Computed values

Q: What does HSEsol give for Fe3CoSn8 in P422 (remark: doubtful: the cell isn't fully relaxed)?
A: The unit cell volume is 231.4 Å³ and the number of atoms in the cell is 12.

Q: What does EAM (force field) give for MgZrPd2 in I4/mmm?
A: The unit cell volume is 146.0 Å³ and the number of formula units Z is 2.

Q: What does PET-MAD-S 1.6 (machine-learned potential) give for ZrWO4 in F222?
A: The unit cell volume (Z = 4) is 308.0 Å³.

Task: estimate the r2SCAN+rVV10 result for Te₂S in #5.
Answer: unit cell volume 179.7 Å³ and number of formula units Z 2

Q: What does r2SCAN+rVV10 give for Y2Mg3P4 in P2/m?
A: The unit cell volume (18 atoms) is 379.8 Å³ and the volume per atom is 21.10 Å³.

Q: What does WC give for PtScP in #216?
A: The unit cell volume is 213.5 Å³ and the number of atoms in the cell is 12.

Task: estimate the PET-OMat-S (machine-learned potential) result for ordered Si₀.₅Ge₀.₅ in #187.
Answer: unit cell volume 176.0 Å³, number of atoms in the cell 8 and volume per atom 22.00 Å³

Task: estimate the r2SCAN+D4 result for CdSb₂O₄ in #12.
Answer: unit cell volume (28 atoms) 450.2 Å³

Q: What does r2SCAN+SOC give for Ga₄In₂PSb₅ in #156?
A: The unit cell volume (12 atoms) is 351.9 Å³.

Q: What does DFT-LDA give for CaKF₃ in #221?
A: The unit cell volume (5 atoms) is 80.90 Å³.

Task: estimate the DFT-LDA result for GePN₃ in #38.
Answer: unit cell volume (Z = 2) 117.7 Å³ and volume per atom 11.77 Å³

Q: What does r2SCAN meta-GGA give for Sn₈Au₄CuCo in #2?
A: The unit cell volume (14 atoms) is 309.1 Å³.

Q: What does r2SCAN+U give for FeCa₂O₃Cl in #129?
A: The unit cell volume is 202.0 Å³ and the number of atoms in the cell is 14.

Task: estimate the rVV10 result for Sn₂S₃Te in #26.
Answer: unit cell volume 317.9 Å³ and number of formula units Z 2

Q: What does r2SCAN meta-GGA give for SnGeTe₂ in #8?
A: The unit cell volume is 243.7 Å³ and the number of formula units Z is 2.

Q: What does rVV10 give for Y₄Sb₂S₃ in #164?
A: The unit cell volume is 250.2 Å³ and the number of atoms in the cell is 9.